## triclinic C$_{14}$H$_{4}$N$_{4}$F$_{6}$ in No. 2
r2SCAN+rVV10 results
calculated least direct gap: 2.32 eV